Simulation summary

r2SCAN+rVV10 predicts that C8H20N4P2S2 (P21/c, #14) has a CBM effective mass of 6.30 m₀.
r2SCAN with HSE06 band edges predicts that the point defect V(F) in SnYF7 (P21/c, #14) (4e site at (0.48, 0.23, 0.36), most favorable growth conditions for the defect) has a formation energy ΔE_f with the Fermi level at the center of the bandgap of 0.47 eV.